{"formula": "tungsten trioxide (WO3)", "sg": "R-3c", "case": "(10-11) surface plane, top layer a half-occupied layer of O, then O and W", "xc": "r2SCAN meta-GGA", "height of occupied surface states above the valence-band maximum (VBM) [eV]": 0.19, "isotropic surface stress f (tensile positive) [N/m]": -1.2}